compound & symmetry & system & theory & remark & result \\
\hline
CdIn$_2$GeN$_4$ & Pmn2$_1$, no. 31 & - & r²SCAN & - & incompressibility 150 GPa \\
AgTiTeO$_6$ & C2/c, no. 15 & - & r²SCAN & - & shear elastic modulus 42.6 GPa; Young's modulus 111 GPa; negative ratio of transverse to axial strain 0.30; crystallographic density D$_x$ 5.64 g/cm3; bulk modulus B 80.4 GPa; universal anisotropy factor A$_U$ 1.3 \\
1T-HfTe$_2$ & P$\bar{3}$m1, no. 164 & - & r²SCAN & - & longitudinal sound speed c$_l$ 2.36 km/s; shear-wave speed 1.46 km/s; Debye temperature 134 K \\
F-43m GaN(110) on Pnma BaSi2O5(100) & - & - & r²SCAN+rVV10 with HSE06 band edges & - & E$_v$(GaN) - E$_v$(BaSi$_2$O$_5$) 2.35 eV; E$_c$(GaN) - E$_c$(BaSi$_2$O$_5$) -1.33 eV \\
Pt$_2$Bi$_3$Sb & P2$_1$, no. 4 & - & r²SCAN+rVV10 & - & C46 0.2 GPa \\
BaAgAu$_4$In$_2$ & R$\bar{3}$m, no. 166 & - & r²SCAN & - & bare conduction-electron plasma energy E$_p$ 5.24 eV; smallest eigenvalue of the unscreened plasma frequency tensor 2.26 eV; ħω of the lowest plasmon 10.27 eV; negative of the ratio of the real to the imaginary part of the permittivity at 633 nm 0.38; solar absorptance α$_s$ (opaque) 32 %; fraction of daylight transmitted by a 10-nm-thick film 21 % \\
film of Pd$_3$B(001) (Pnma) on BeTe(110) (F$\bar{4}$3m) & - & - & r²SCAN+rVV10 & this method failed a lab check: work of separation & work of separation 1.46 J/m^2 \\
Zr$_2$V$_2$B$_3$ & C2/m, no. 12 & ε$_{biax}$ = +1% in the (010) plane & r²SCAN & - & average DOS within approximately ±0.2 eV of the Fermi level 0.601 states/eV per atom; total energy per atom referenced to zero strain 2.261 meV per atom; mean biaxial stress (tension positive) 2.624 GPa \\
film of CaO(100) (Fm$\bar{3}$m) on Rb$_2$Se(110) (Fm$\bar{3}$m), coincidence cell 2 & - & - & r²SCAN+rVV10 & - & work of separation 0.320 J/m^2; shortest distance across the interface 2.99 angstrom; interfacial dipole energy 0.293 eV \\
ZrMn6AlInSn4 & P-6m2 & - & PBEsol & - & heat of formation -0.1 eV/atom \\
Ba$_2$PdGe$_2$ & C2/m, no. 12 & - & r²SCAN & - & average QTAIM charge of Ba 1.21 e; average QTAIM charge of Pd -0.80 e; average QTAIM charge of Ge -0.81 e \\
LiLa$_2$Rh$_4$P$_3$ & P$\bar{4}$m2, no. 115 & - & r²SCAN & - & V$_{zz}$(Li) 0.09 ×10²¹ V/m²; electric field gradient asymmetry η at the lithium nucleus 0.00; Li NQCC (absolute value) 0.091 MHz; highest ν$_{NQR}$(Li) 0.046 MHz; V$_{zz}$(La) -6.68 ×10²¹ V/m²; electric field gradient asymmetry η at the lanthanum nucleus 0.32 \\
LiAc$_4$AuO$_8$ & Cmmm, no. 65 & - & r²SCAN shifted to the HSE06 gap & - & refractive index extrapolated to infinite wavelength 2.05; ε$_{inf}$ 4.19; RI at 589 nm 2.09; birefringence Δn at long wavelengths 0.130; birefringence Δn at 589 nm 0.152; reciprocal dispersive power 29 \\
NaH$_6$TeO$_6$F & R3, no. 146 & - & r²SCAN+rVV10 & - & centroid of the Na-projected phonon DOS 188 cm⁻¹; centroid of the H-projected phonon DOS 1614 cm⁻¹; centroid of the Te-projected phonon DOS 242 cm⁻¹; centroid of the O-projected phonon DOS 463 cm⁻¹; centroid of the F-projected phonon DOS 239 cm⁻¹ \\
Mg$_2$Ag$_2$Au$_3$ & C2/m, no. 12 & - & r²SCAN & - & interband ε$_2$ at 3 eV 5.8; interband ε$_2$ at 5 eV 3.7 \\
TaNiIn & F$\bar{4}$3m, no. 216 & - & r²SCAN & - & magnetic moment per atom 0.0 μB/atom \\